1. Ta2Nb2VN5 [C2/m]: SevenNet-l3i5 (machine-learned potential) volume of the unit cell 210.4 Å³, number of formula units Z 2, volume per atom 10.52 Å³
2. ordered HgTe₀.₂₅Se₀.₇₅ [P4̄3m]: DFT-PBEsol unit-cell volume 243.1 Å³, number of atoms in the cell 8
3. Cs₂Ge₂O₃ [I2₁3]: DFT (r2SCAN) volume of the conventional unit cell 638.4 Å³, number of formula units Z 4
4. Hf₃TiO₈ [P4̄3m]: DFT-PBEsol unit cell volume 126.1 Å³, number of formula units Z 1
5. SmCr₄Si [Cmmm]: DFT-PBE conventional cell volume (24 atoms) 368.4 Å³
6. IrRu₃Rh₆Ni₂Al₁₂ [Fmm2]: SevenNet-l3i5 (machine-learned potential) unit cell volume (96 atoms) 1281 Å³
7. LiCuIn₂S₄ [I4̄]: r²SCAN+rVV10 cell volume (16 atoms) 345.8 Å³
8. Na₂UO₂(P₂O₇) [Pna2₁]: DFT (r2SCAN) volume of the unit cell (Z = 4) 751.5 Å³